First-principles data

chalcopyrite ZnSnAs2 (I-42d); DFT (LDA); volume of the unit cell 398.5 Å³; number of atoms in the cell 16
cubic Mn₄Ni₉Ge₃ (Pm-3m); r²SCAN+rVV10; volume of the unit cell (Z = 1) 187.0 Å³
rhombohedral NbIn (R-3m); DFT-HSE06; volume of the unit cell (hexagonal axes) 372.7 Å³; number of formula units Z 9
calcite-type InBO₃; WC; volume of the unit cell (hexagonal axes, Z = 6) 314.2 Å³